With r2SCAN shifted to the HSE06 gap, we obtain for Na3HF2 in Immm, No. 71 an onset of direct absorption at 1 per μm of 6.86 eV, a calculated onset above band gap of 1.00 eV, an onset of direct absorption at 10 per μm of 6.99 eV, a direct absorption at 589 nm of 0.00 per μm and an efficiency of an ideal solar cell 0.5 μm thick by direct absorption of 0.0 %. Calculations on Mo7W5 in C2/m, No. 12 with r²SCAN yield a formation energy of 0.00 eV per atom. With r²SCAN, we obtain for Hf3Ba8Sb4O24 in I4/mmm, No. 139 a nearest neighbours (Sb–O) of 1.90 Å, a nearest neighbours (Hf–O) of 2.07 Å and a nearest neighbours (Ba–O) of 2.76 Å. With HSE, we obtain for Cl_{Se} in Bi4P6Se18 in P-1, No. 2 (Wyckoff site 2i, x = 0.17, y = 0.78, z = 0.3) a transition level above valence band (+1/-1) of 1.53 eV and a transition level below conduction band (+1/-1) of 0.52 eV. With HSE06 with spin–orbit coupling, we obtain for hole-type charge carriers in Ga4CdAs4S in R3m, No. 160 a Seebeck coefficient at 900 K (doping 1e+18 per cm³) of 559 μV/K, a Seebeck coefficient at 900 K (doping 1e+19 per cm³) of 365 μV/K, a Seebeck coefficient at 900 K (doping 1e+20 per cm³) of 196 μV/K and a Seebeck coefficient at 900 K (doping 1e+21 per cm³) of 87 μV/K. With r2SCAN+rVV10, we obtain for VBO4 in I-4, No. 82 a density of 2.63 g/cm³, an energy above competing phases of 44 meV/atom and a cohesive energy of 6.24 eV/atom. With r2SCAN+rVV10, we obtain for C9H14Cl4 in P-1, No. 2 an energy above hull of 100 meV/atom, a cohesive energy of 4.18 eV/atom and a density of 1.63 g/cm³. With r2SCAN+U, we obtain for Co2NiAsO6 in R3, No. 146 a bulk modulus of 205 GPa. With r2SCAN+rVV10 with HSE06 band edges, we obtain for a TiO2(100) [P42/mnm]/chalcopyrite CaGeN2(110) stack a valence offset (film less substrate) of -2.00 eV and a conduction offset (film less substrate) of -2.63 eV. With Boltzmann equation in r2SCAN+D4, we obtain for AsP in Cmc21 (temperature: 300) a mean lattice thermal conductivity in r2SCAN with dispersion forces at 300 K of 24.1 W/(m K), a lattice thermal conductivity in its worst direction at 300 K by the Boltzmann equation in r2SCAN of 4.13 W/(m K), a ratio of the best direction's lattice thermal conductivity to the worst's at 300 K by the Boltzmann equation in r2SCAN of 11.58, a mean width of the phonons, as a share of their frequency, at 300 K by the Boltzmann equation in r2SCAN of 0.38 % and a share of the lattice thermal conductivity that is tunnelling between modes at 300 K by the Boltzmann equation in r2SCAN of 0.10 %. With r2SCAN+U+rVV10, we obtain for CrI3 in C2/m an isochoric specific heat at 298 K of 0.223 J/(g K). With r²SCAN, we obtain for Bi6TiO16P2 in C2, No. 5 an electron density of states mass of 6.3 m_e, an effective density of conduction states at 300 K of 3.9e+20 per cm³, a distance to the next conduction band of 0.33 eV, a hole mass of 5.6 m_e, a hole density of states mass of 12 m_e and an effective density of valence states at 300 K of 1e+21 per cm³. Calculations on PbZnPt3Sb in P1, No. 1 with vdW-DF2 (remark: doubtful: it includes the strain energy of another functional's geometry) yield a formation energy of -0.21 eV per atom. Calculations on MoSi2-type Al2Os with HSE06 with spin–orbit coupling yield a undoped Seebeck coefficient (a, 600 K) of 299 μV/K, a undoped Seebeck coefficient (a, 900 K) of 217 μV/K, a undoped Seebeck coefficient (c, 600 K) of 541 μV/K and a undoped Seebeck coefficient (c, 900 K) of 353 μV/K. Calculations on hole-type charge carriers in ordered PbZr0.5Ti0.5O3 in R3m, No. 160 with HSE06 with spin–orbit coupling yield a Seebeck coefficient at 900 K (doping 1e+18 per cm³) of 695 μV/K, a Seebeck coefficient at 900 K (doping 1e+19 per cm³) of 497 μV/K, a Seebeck coefficient at 900 K (doping 1e+20 per cm³) of 301 μV/K and a Seebeck coefficient at 900 K (doping 1e+21 per cm³) of 122 μV/K. With r2SCAN+rVV10, we obtain for LaCaSr2S4 in P2/m, No. 10 a nearest neighbours (Ca–S) of 2.89 Å, a nearest neighbours (La–S) of 2.92 Å and a nearest neighbours (Sr–S) of 2.96 Å.